We ran r2SCAN on Sc3Pd7 (No. 12) and found that its 450 nm reflectance is 52 %, its 550 nm reflectance is 52 %, its 633 nm reflectance is 50 % and its 650 nm reflectance is 50 %.
We ran r2SCAN on ZnSc5Se4 (No. 87) and found that its 450 nm reflectance is 35 %, its 550 nm reflectance is 41 %, its 633 nm reflectance is 46 % and its 650 nm reflectance is 47 %.
When Sc4Ru2PdIn (No. 166) is calculated with r2SCAN, the 450 nm reflectance is 41 %, the 550 nm reflectance is 44 %, the 633 nm reflectance is 43 % and the 650 nm reflectance is 43 %.
When Y2CoIn (No. 123) is calculated with r2SCAN, the 450 nm reflectance is 51 %, the 550 nm reflectance is 47 %, the 633 nm reflectance is 45 % and the 650 nm reflectance is 46 %.